[r2SCAN meta-GGA] monoclinic calcium gallium oxide Ca6Ga2O (space group P2_1/c): elastic modulus c46 = -0.3 GPa